DFT results

Crystal; Symmetry; measured; Method; Calculated density [g cm⁻³]; Signed distance to the hull of all other phases (positive above) [meV/atom]; Cohesive energy of the solid [eV/atom]
β-MoO3; P2_1/c; "MoO3 (Pnma): density = 4.7 g/cm³ (298 K); MoO3 (rhombic, Pnma): cohesive energy = 5.5367 eV per atom (0 K)"; r2SCAN meta-GGA; 4.39; -32; 5.61